We ran r2SCAN on monoclinic Zr3Pd7 in C2/m and found that its unscreened plasma energy of the conduction electrons is 2.72 eV, its smallest principal Drude plasma energy ħω_p is 1.50 eV, its lowest bulk plasmon energy is 9.88 eV, its solar absorptance of an opaque sample is 46 %, its visible light transmittance of a 10 nm film is 18 % and its spectral width of the hyperbolic regime is 0.00 eV. We ran r2SCAN on orthorhombic Sc2Mg in Cmcm and found that its Sc 3d electron count per atom (filled states) is 2.0 and its occupied Sc 3d band center relative to the Fermi level is -0.86 eV. When tetragonal Sr2Ca2Sb2S in I4/mmm is calculated with r²SCAN+rVV10, the valence-band separation Ev1 − Ev2 is 0.08 eV. When orthorhombic C6H12CuN2O8 in Fdd2 is calculated with r²SCAN+rVV10, the formation energy from the elements is -0.77 eV per atom. We ran r²SCAN+U on orthorhombic Ba2Gd2Cu2Ti2O11 in Pmc21 (remark: the magnetic order is undecided) and found that its magnetization M is 0.00 μ_B/atom. When tetragonal Fe5Pd in P4/mmm is calculated with r2SCAN, the formation energy from the elements is -0.03 eV per atom. When cubic CaZn2In in Fm-3m is calculated with r2SCAN, the Ca 3d partial density of states at the Fermi level per eV per Ca atom is 0.28, the Zn 3d partial density of states at the Fermi level per eV per Zn atom is 0.004, the In 5s partial density of states at the Fermi level per eV per In atom is 0.065 and the In 5p partial density of states at the Fermi level per eV per In atom is 0.26. We ran r2SCAN on monoclinic Cs2HfCl4Br2 in C2/m (under biaxial strain of +1% in the (100) plane) and found that its elastic strain energy is 0.487 meV/atom and its average in-plane stress (tensile positive) is 0.226 GPa. We ran r2SCAN on tetragonal TlBa2NpF8 in I-4m2 and found that its mean atomic volume is 18.9 Å^3/atom. When orthorhombic LaSnGe in Cmcm is calculated with r2SCAN, the principal component of the electric field gradient at the germanium site is -9.70 ×10²¹ V/m², the asymmetry parameter of the electric field gradient at Ge is 0.04, the magnitude of CQ(Ge) is 46.0 MHz and the highest-frequency Ge NQR line is 7.66 MHz. We ran r2SCAN on cubic ZrNiBi in F-43m and found that its ρ_calc is 9.81 g/cc, its energy relative to the most stable decomposition products is 88 meV/atom, its cohesive energy (E_coh) is 4.58 eV per atom and its DOS at EF is 0.65 per eV per atom. When orthorhombic MgZr2O5 in Cmcm is calculated with r2SCAN, the theoretical Eg is 4.90 eV. When monoclinic C6H4N2O4 in P21/c is calculated with r²SCAN+rVV10, the stiffness coefficient c46 is -3.1 GPa. We ran r2SCAN on tetragonal Ta2NbCr in P4/mmm and found that its N(EF) with SOC is 1.12 per eV per atom and its atomisation energy per atom including spin-orbit effects is 6.14 eV per atom. When the BaZnF4 (010) (Cmc21)/Ag2SO4 (011) (Fddd) interface is calculated with r²SCAN+rVV10 with HSE06 band edges, the VBO (BaZnF4 − Ag2SO4) is -2.64 eV and the CBO (BaZnF4 − Ag2SO4) is 1.36 eV. When CrB-type ZrPt is calculated with r2SCAN, the ρ_calc is 12.42 g/cc, the energy relative to the most stable decomposition products is -136 meV/atom, the cohesive energy (E_coh) is 6.89 eV per atom and the DOS at EF is 0.38 per eV per atom.